First-principles data

AgCo4Ni3 (P3m1)
functional: EAM (force field)
unit cell volume (8 atoms): 95.64 Å³

MgZnO2 (Pmmn)
functional: PET-OMat-S (machine-learned potential)
unit cell volume: 79.44 Å³
number of formula units Z: 2

4H-silver
functional: GGA-PBEsol
unit cell volume (4 atoms): 66.63 Å³

LaRh5P2 (Immm)
functional: r²SCAN
unit cell volume (16 atoms): 251.4 Å³
volume per atom: 15.71 Å³

Hf-Zr-Ru compound HfZr<sub>4</sub>Ru (No. 12)
functional: r²SCAN
unit cell volume (Z = 2): 250.6 Å³
volume per atom: 20.88 Å³

La-Zn-In compound La<sub>3</sub>ZnIn<sub>2</sub> (No. 123)
functional: r²SCAN
unit cell volume (Z = 1): 176.7 Å³

Au<sub>3</sub>SbSe<sub>4</sub> (No. 11)
functional: r2SCAN+rVV10
unit cell volume: 383.0 Å³
number of formula units Z: 2

Cr-Rh compound CrRh<sub>7</sub> (No. 225)
functional: r²SCAN
unit cell volume (32 atoms): 437.4 Å³
volume per atom: 13.67 Å³

strontium indium bismuth oxide (Sr<sub>2</sub>InBiO<sub>6</sub>) (No. 12)
functional: r²SCAN
unit cell volume: 284.9 Å³
number of atoms in the cell: 20
volume per atom: 14.24 Å³

Ba2BiNbO6 (R-3)
functional: r2SCAN+rVV10
unit cell volume (hexagonal axes, Z = 3): 468.6 Å³

AuCu3-type ScIn3 (Pm-3m)
functional: GGA-PBE
unit cell volume: 93.62 Å³
number of formula units Z: 1

hafnium molybdenum nitride (Hf<sub>3</sub>Mo<sub>4</sub>N<sub>7</sub>) (No. 12)
functional: MACE-MPA-0 (machine-learned potential)
unit cell volume (28 atoms): 312.2 Å³